First-principles data

PBEsol gives SrZn2GaSn (Imm2) a unit cell volume of 214.2 Å³ and a number of atoms in the cell of 10.

r²SCAN+U gives SrMnO4 (P21/c) a unit cell volume of 341.5 Å³, a number of formula units Z of 4 and a volume per atom of 14.23 Å³.

r2SCAN gives orthorhombic PtSi (Pnma) a unit cell volume (8 atoms) of 120.8 Å³.

r2SCAN predicts that Ti4AgGa7Al4 (P-42m) has a unit cell volume of 251.0 Å³, a number of atoms in the cell of 16 and a volume per atom of 15.69 Å³.

r2SCAN gives Zr3Rh4Si4 (Immm) a unit cell volume (Z = 2) of 343.6 Å³.

PBEsol gives Ti3Rh6Fe2Co (C2/m) a unit cell volume of 314.3 Å³ and a number of formula units Z of 2.

SevenNet-0 (machine-learned potential) gives MnRh2Cu6 (C2/m) a unit cell volume (Z = 2) of 227.8 Å³.

HSE06 predicts that NaAgBi2W4O16 (Cm) has a unit cell volume of 654.9 Å³ and a number of atoms in the cell of 48.

PBE gives CuPt-ordered InAlP2 (R3m) a unit cell volume (hexagonal axes) of 282.0 Å³ and a number of formula units Z of 3.

r2SCAN predicts that GdRh (Pm-3m) has a unit cell volume (2 atoms) of 40.96 Å³.

r²SCAN+rVV10 gives Sr3Al2As3P (C2) a unit cell volume of 940.3 Å³ and a number of atoms in the cell of 36.

r2SCAN gives Hf4Pd2In5 (P2/m) a unit cell volume (11 atoms) of 229.5 Å³.